Computed values

AlNaRb2As2 (Ibam), evaluated at temperature T = 300 K / r2SCAN+rVV10 / lattice contribution to the thermal conductivity along a within one grain of size 100 nm 1.5 W m⁻¹ K⁻¹ / b-axis lattice thermal conductivity of a single 100 nm grain 0.77 W m⁻¹ K⁻¹ / c-axis lattice thermal conductivity of a single 100 nm grain 2.3 W m⁻¹ K⁻¹
PbO (Pmn2_1), evaluated at temperature T = 300 K / r2SCAN+rVV10 / lattice contribution to the thermal conductivity along a within one grain of size 100 nm 5.3 W m⁻¹ K⁻¹ / b-axis lattice thermal conductivity of a single 100 nm grain 0.74 W m⁻¹ K⁻¹ / c-axis lattice thermal conductivity of a single 100 nm grain 3.8 W m⁻¹ K⁻¹
CuYSe2 (C2/m), evaluated at temperature T = 300 K / r2SCAN / lattice contribution to the thermal conductivity along a within one grain of size 100 nm 1.3 W m⁻¹ K⁻¹ / b-axis lattice thermal conductivity of a single 100 nm grain 2.5 W m⁻¹ K⁻¹ / c-axis lattice thermal conductivity of a single 100 nm grain 1.3 W m⁻¹ K⁻¹
SnCrBiO6 (P4_2nm), evaluated at temperature T = 300 K / r2SCAN+U / lattice contribution to the thermal conductivity along a within one grain of size 100 nm 10 W m⁻¹ K⁻¹ / b-axis lattice thermal conductivity of a single 100 nm grain 10 W m⁻¹ K⁻¹ / c-axis lattice thermal conductivity of a single 100 nm grain 8.7 W m⁻¹ K⁻¹